compound; symmetry; system; theory; ε_static as supplied to AMSET; effective polar optical phonon energy [meV]
vanadia; P4/n, no. 85; temperature: 900, carriers: electrons, doping: 19; phonons at Γ and the response to a field (r2SCAN+rVV10); 30.9; 90
ordered In0.5Al0.5Sb; I-42d, no. 122; temperature: 600, bands: hse06, carriers: holes, doping: 19; phonons at Γ and the response to a field (r2SCAN+rVV10); 13.8; 24
MgCdSeS; P3m1; -; phonons at Γ and the response to a field (r2SCAN+rVV10); 7.8; 36